Computed values

## orthorhombic Ta₃N₅(110) on orthorhombic CdP₂(100)
r2SCAN+rVV10 results
work of separation W_sep: 1.02 J m-2
minimum distance across the interface d_min: 2.33 Å
interfacial dipole energy: 0.147 eV

## CsLiCeBr₆ (P-31c)
r2SCAN+rVV10 results
calculated Eg^dir: 1.50 eV

## Y₂O₂(CN₂) (P-3m1), (0001) face, terminated by O over Y
r2SCAN results
outward relaxation of surface O atoms relative to the slab center: 0.04 Å

## Ga₆O (R-3m)
MACE-MPA-0 (machine-learned potential) results
minimum optical phonon frequency ω_min at the Γ point (imaginary modes negative): 63.57 cm^-1